Computed values

Task: estimate the DFT-r2SCAN result for triclinic ZnTaO3F in P-1 (evaluated at temperature T = 300 K).
Answer: κL along a in a single 100 nm grain 2.9 W/(m K), grain-interior phonon thermal conductivity parallel to b at 100 nm grain size 1.8 W/(m K) and κL ∥ c (within one 100 nm grain) 2.6 W/(m K)

Q: What does r2SCAN+U give for NiGa2O4 in P4122 (at 300 K)?
A: The κL along a in a single 100 nm grain is 12 W/(m K), the grain-interior phonon thermal conductivity parallel to b at 100 nm grain size is 12 W/(m K) and the κL ∥ c (within one 100 nm grain) is 12 W/(m K).

Q: What does DFT-r2SCAN give for RbErO2 in R-3m (at 600 K)?
A: The κL along a in a single 100 nm grain is 4.0 W/(m K), the grain-interior phonon thermal conductivity parallel to b at 100 nm grain size is 4.0 W/(m K) and the κL ∥ c (within one 100 nm grain) is 1.9 W/(m K).

Q: What does r2SCAN+rVV10 give for monoclinic InSbS4 in P2/m (evaluated at temperature T = 300 K)?
A: The κL along a in a single 100 nm grain is 6.1 W/(m K), the grain-interior phonon thermal conductivity parallel to b at 100 nm grain size is 7.2 W/(m K) and the κL ∥ c (within one 100 nm grain) is 0.86 W/(m K).